Crystal & Symmetry & Case & Functional & Longitudinal elastic constant cl (input to AMSET) [GPa] \\
\hline
Lu2MoO6 & C2/c & - & strained cells' stresses (r²SCAN) & 215 \\
La3AlPo6 & Cmc2_1 & temperature: 900, carriers: holes, doping: 19 & r2SCAN & 54 \\
zircon-type LuVO4 & - & - & strained cells' stresses (r²SCAN) & 229 \\
Cd2Si2BiAs3 & C2 & - & strained cells' stresses (r²SCAN) & 97 \\
BiCdO3 & R3 & - & strained cells' stresses (r²SCAN) & 167 \\
AlGeTe3 & P-31m & temperature: 600, carriers: electrons, doping: 19 & strained cells' stresses (r²SCAN+rVV10) & 51 \\
HgCd2Te3 & Cmc2_1 & temperature: 600, bands: hse06, carriers: holes, doping: 19 & strained cells' stresses (r²SCAN+rVV10) & 60 \\
AgTe & Pbca & temperature: 600, bands: hse06, carriers: electrons, doping: 19 & strained cells' stresses (r²SCAN+rVV10) & 69 \\